{"formula": "IrSiS", "sg": "P21/c", "case": "holes", "xc": "HSE06 + spin-orbit coupling", "highest power factor over relaxation time (300 K) [×10¹⁰ W/(m K² s)]": 19, "highest power factor over relaxation time (600 K) [×10¹⁰ W/(m K² s)]": 51, "highest power factor over relaxation time (900 K) [×10¹⁰ W/(m K² s)]": 77}